Calculated properties

Formula	Space group	Functional	Result
KZnP	P63/mmc	HSEsol	unit-cell volume 142.7 Å³; number of atoms in the cell 6
magnesium fluorosilicate (MgSiF<sub>6</sub>)	R-3	r2SCAN+rVV10	unit-cell volume (hexagonal axes, 24 atoms) 258.2 Å³; volume per atom 10.76 Å³
aluminium sulfide (Al<sub>2</sub>S<sub>3</sub>)	R-3c	r2SCAN+rVV10	volume of the unit cell (hexagonal axes) 513.9 Å³; number of atoms in the cell 30
InGaSb2	P3m1	GGA-PBEsol	unit cell volume 252.9 Å³; number of formula units Z 2
zincblende cadmium sulphide	-	HSE	cell volume V (8 atoms) 204.0 Å³
NbO<sub>7</sub>Y<sub>3</sub>	C222<sub>1</sub>	GGA-PBEsol	volume of the conventional unit cell 575.2 Å³; number of atoms in the cell 44; volume per atom 13.07 Å³
Mn<sub>2</sub>OTi<sub>4</sub>	Fd-3m	r²SCAN	cell volume V (Z = 16) 1504 Å³
silver indium telluride (AgInTe<sub>2</sub>)	Pmn2<sub>1</sub>	GGA-PBEsol	cell volume 265.7 Å³; number of atoms in the cell 8; volume per atom 33.21 Å³